First-principles data

MACE-MPA-0 (machine-learned potential) gives ZrOSe (F-43m) a conventional cell volume of 220.4 Å³ and a number of atoms in the cell of 12.
DFT-r2SCAN predicts that Dy2ZnSb4 (P-4m2) has a volume of the conventional unit cell of 183.1 Å³ and a number of atoms in the cell of 7.
PET-OMat-S (machine-learned potential) predicts that W2Se (C2/m) has a unit-cell volume of 435.0 Å³, a number of formula units Z of 8 and a volume per atom of 18.13 Å³.
DFT-HSE06 gives Zn2TaN3 (Imm2) a unit cell volume of 151.7 Å³ and a number of atoms in the cell of 12.
SevenNet-0 (machine-learned potential) predicts that Heusler TiRu2Ga (Fm-3m) has a unit cell volume (Z = 4) of 228.2 Å³ and a volume per atom of 14.26 Å³.
r2SCAN+rVV10 gives In4Te5 (P-3m1) a unit cell volume (Z = 1) of 276.0 Å³.
DFT (LDA) predicts that Ga4AsN3 (P-43m) has a unit cell volume of 107.6 Å³ and a number of formula units Z of 1.
DFT-r2SCAN gives LaCuS2 (P21/c) a unit-cell volume (16 atoms) of 331.8 Å³ and a volume per atom of 20.74 Å³.
DFT-HSE06 gives Li5Cu4V3S12 (P222) a volume of the unit cell of 561.4 Å³ and a number of formula units Z of 1.
DFT (LDA) predicts that In3GaAsPSb2 (Cm) has a cell volume V of 452.8 Å³ and a number of formula units Z of 2.
PET-MAD-S 1.6 (machine-learned potential) predicts that Hf3InB (Pm-3m) has a unit-cell volume of 96.35 Å³ and a number of atoms in the cell of 5.
DFT-r2SCAN predicts that La2TaN2S2 (I4/mmm) has a unit cell volume (14 atoms) of 253.5 Å³.
DFT-r2SCAN predicts that KMn2SbTe (I4mm) has a unit cell volume of 294.5 Å³ and a number of formula units Z of 2.
revPBE gives tolbachite (CuCl2) a unit cell volume of 270.0 Å³ and a number of atoms in the cell of 6.
SevenNet-l3i5 (machine-learned potential) predicts that PbAuOF (P4/nmm) has a volume of the conventional unit cell of 130.5 Å³, a number of atoms in the cell of 8 and a volume per atom of 16.31 Å³.
DFT-PBE gives CsHg2Br5 (P21/m) a conventional cell volume of 645.1 Å³ and a number of atoms in the cell of 16.
r2SCAN+rVV10 gives CuReO4 (C2/c) a cell volume (Z = 4) of 280.6 Å³ and a volume per atom of 11.69 Å³.
optB88-vdW gives AlB5Sb6 (Amm2) (remark: doubtful: it relaxed to a cell whose proportions differ from the given one's by over 8%) a unit cell volume (24 atoms) of 619.5 Å³.
BLYP predicts that Ba4SSe3 (P4/mmm) has a unit-cell volume of 305.4 Å³ and a number of formula units Z of 1.
PET-MAD-S 1.6 (machine-learned potential) gives NiSi (Pmmn) a volume of the conventional unit cell of 45.39 Å³ and a number of atoms in the cell of 4.
r2SCAN+rVV10 gives W2O2IBr3 (P1) a cell volume of 179.2 Å³ and a number of formula units Z of 1.
DFT-HSE06 gives CaSn2Se3 (I4/mmm) a cell volume V of 324.4 Å³ and a number of formula units Z of 2.
r2SCAN+D3(BJ)-ATM gives Zr2TiO (C2/c) a unit cell volume (16 atoms) of 262.5 Å³.
DFT-r2SCAN predicts that Zr2BeB3 (P6/mmm) has a unit-cell volume of 131.8 Å³ and a number of formula units Z of 2.